DFT results

compound, symmetry, method, result
WMoCSi, P3m1, MACE-MPA-0 (machine-learned potential), conventional cell volume (4 atoms) 49.90 Å³; volume per atom 12.47 Å³
Cs3ZnCl5, I4/mcm, r2SCAN+rVV10, unit cell volume 1191 Å³; number of formula units Z 4
MnNiS4, C2/m, rVV10, conventional cell volume (12 atoms) 205.6 Å³; volume per atom 17.14 Å³
Sr2Pd4As3, I-4m2, PET-OMAD-S (machine-learned potential), unit-cell volume (18 atoms) 366.1 Å³